Calculated properties

ordered In0.5Al0.5Sb0.5As0.5 in P3m1 / SCAN / volume 28.7 Å³ per atom
YCrIrO6 in P-31c, at 300 K / r²SCAN+U / lattice thermal conductivity 7.8 W/(m K) / isotopically pure lattice thermal conductivity 7.8 W/(m K) / lattice thermal conductivity in 100 nm grains 5.1 W/(m K) / lattice thermal diffusivity 3.0 mm²/s / isochoric heat capacity 2.60 MJ/(m³ K) / heat capacity weighted anharmonic linewidth percent of frequency 1.2